Simulation summary

* C5H9LiO2 [P21/c]: r²SCAN+rVV10 second-order elastic constant C46 -0.8 GPa
* Al3N3Ti4V2 [C2/c]: r2SCAN meta-GGA net magnetic moment μ 0.00 μB per atom
* Ta2CTe2 [P-3m1]: r²SCAN+rVV10 modulus of rigidity 49.9 GPa, E-modulus 119 GPa, lateral contraction ratio ν 0.19, theoretical density 10.6 g/cc, incompressibility K 53.3 GPa, universal anisotropy 2.5
* Pd2Pt3Sr [P6/mmm]: r2SCAN meta-GGA ΔHf -0.57 eV/atom
* O3Sr2Zn [Immm]: HSE06 hybrid DFT V/N 14.9 Å³ per atom
* Cs2HgTe2 [C2/m]: DFT (PBEsol) electron band mass 0.36 m0
* Fddd TiSi2(111)/C2/m Al2O3(100) interface: r²SCAN+rVV10 (remark: this method failed a lab check: work of separation) work of separation W_sep 0.36 J/m²
* Ca3Ga4Pt2 [C2/m]: r2SCAN meta-GGA bare intraband plasma frequency ħω_p 4.08 eV, minimum unscreened plasma energy over polarizations 3.05 eV, energy of the lowest plasmon mode 12.63 eV, negative of the ratio of the real to the imaginary part of the permittivity at 633 nm 0.34, solar absorptance at zero transmittance 41 %, daylight transmittance of a 10 nm film 30 %
* Br9Cs3GeMg2 [P-3m1]: r²SCAN+rVV10 me* (∥ ab) 0.31 m0, effective mass of electrons along the crystallographic c axis 0.51 m0
* Co6FeZn [P-6m2]: r2SCAN meta-GGA reflectance at a wavelength of 450 nm 66 %, reflectance at a wavelength of 550 nm 64 %, reflectance at a wavelength of 633 nm 62 %, reflectance at a wavelength of 650 nm 62 %
* Pt2Sn2TiZr [Pm]: HSE06 hybrid DFT calculated Eg^dir 1.29 eV, bandgap calculated with spin–orbit coupling (SOC) 1.21 eV, calculated smallest direct gap including spin–orbit coupling (SOC) 1.22 eV
* Sr2VF6 [P21/c]: r²SCAN+U ΔE to next VB (same spin) 0.00 eV
* C22H16AgN2O8S8 [P-1]: r²SCAN+rVV10 average volume of silver atoms by Bader partitioning 29.6 Å³, average volume of carbon atoms by Bader partitioning 8.8 Å³, average volume of oxygen atoms by Bader partitioning 13.8 Å³, average volume of nitrogen atoms by Bader partitioning 22.6 Å³, average volume of hydrogen atoms by Bader partitioning 6.0 Å³, average volume of sulfur atoms by Bader partitioning 21.4 Å³
* Bi3IO4 [P4/mmm]: r²SCAN+rVV10 net magnetic moment μ 0.00 μB per atom
* DyLi2S4Y [P2/m]: r²SCAN shifted to the HSE06 gap (remark: 4f levels left out) lowest photon energy with direct absorption coefficient α_dir ≥ 1 μm⁻¹ 3.86 eV, calculated absorption onset relative to the band gap 0.99 eV, lowest photon energy with direct absorption coefficient α_dir ≥ 10 μm⁻¹ 3.92 eV, 589 nm absorption coefficient due to k-conserving transitions 0.00 per μm, photovoltaic efficiency limit of a 0.5 μm film from direct optical transitions 0.1 %
* CrO6TiW [P42nm]: r²SCAN+U minimum titanium–oxygen bond distance d_min 1.91 angstrom, minimum tungsten–oxygen bond distance d_min 1.93 angstrom, minimum chromium–oxygen bond distance d_min 1.97 angstrom
* NTaZr [P4/nmm]: DFT (PBEsol) B0 207 GPa
* C15H9BrMnN3O3 [P-1]: r²SCAN+rVV10 energy spacing of the two uppermost valence bands 0.01 eV
* Bi12O20W [I23]: r2SCAN meta-GGA V/N 17.1 Å³ per atom
* O4PdZn2 [Imma]: r2SCAN meta-GGA band-gap shift per unit pressure -0.9 meV/GPa, calculated band gap volume deformation potential 0.16 eV, calculated derivative of the smallest direct gap with respect to ln V 0.06 eV, incompressibility K 168 GPa
* monoclinic As2Se3, antisite Se on the As sublattice, atomic position 4e: 0.37, 0.2, 0.76: r²SCAN+rVV10 with HSE06 band edges luminescence band width at 300 K for capture of an electron by the defect with charge 0 0.36 eV
* CuIrS4Si [Imma]: r2SCAN meta-GGA isochoric specific heat capacity (298 K) 0.361 J/(g K)
* Br2Cs2F4Rh [I4/mmm]: HSE06 hybrid DFT calculated Eg^dir 1.71 eV
* CoCuO8P2 [P21/m]: HSE06 hybrid DFT largest unsigned sphere-projected magnetic moment among cobalt sites 3.08 μB, largest unsigned sphere-projected magnetic moment among oxygen sites 0.13 μB
* B2 MnNi, ε_[111] = +1.5%, uniaxial: HSE06 hybrid DFT N(E) within ~0.2 eV of EF 0.134 states/eV per atom, spin polarization near the Fermi level 100 %, maximum local spin moment 4.078 μB, strain energy 1.773 meV/atom, stress along the uniaxial loading direction (positive for tension) 3.405 GPa
* Se6Tl2UZr2 [C2/m]: r²SCAN+rVV10 average volume of thallium atoms by Bader partitioning 30.8 Å³, average volume of uranium atoms by Bader partitioning 21.4 Å³, average volume of zirconium atoms by Bader partitioning 14.3 Å³, average volume of selenium atoms by Bader partitioning 32.7 Å³
* Cs5N8O8Sc12 [P2/m]: r²SCAN+rVV10 theoretical density 3.28 g/cc, formation energy ΔEcp relative to the most competing phases 35 meV/atom, E_coh per atom 6.00 eV/atom, total density of states (TDOS) at EF 0.10 per eV per atom
* BeCd4Te5 [I-4]: r²SCAN with spin–orbit coupling SOC-induced split-off energy of the valence band 0.85 eV, energy separation of the spin-split valence bands 0.00 meV, spin splitting ΔCB 0.00 meV
* C2FNa2O6Yb [C2/c]: r2SCAN meta-GGA abs(m_spin) on Yb (SOC) 0.85 μB, total spin moment M_spin with spin–orbit coupling (SOC) 0.92 μB per formula unit
* FeIr3 [Pm-3m], Mn substituting for Fe, 1 in 8: r²SCAN+rVV10 N(E) within ~0.4 eV of EF 0.893 states/eV per atom, spin polarization near the Fermi level 29.56 %, total spin moment per cell 28.04 μB, maximum local spin moment 3.420 μB
* BaGe3Zn4 [P4/mmm]: r2SCAN meta-GGA Vzz(Ba) 3.68 ×10²¹ V/m², η of the EFG at Ba 0.00, abs(CQ) for Ba 21.0 MHz, max. NQR freq. (Ba) 10.5 MHz, Vzz(Zn) -1.54 ×10²¹ V/m², η of the EFG at Zn 0.86
* GaO6Sr2Ta [I4/m], electrons in the conduction band: HSE06 with spin–orbit coupling Seebeck coefficient α for a doping density of 1e+18/cm³ at 900 K -777 μV/K, Seebeck coefficient α for a doping density of 1e+19/cm³ at 900 K -578 μV/K, Seebeck coefficient α for a doping density of 1e+20/cm³ at 900 K -382 μV/K, Seebeck coefficient α for a doping density of 1e+21/cm³ at 900 K -200 μV/K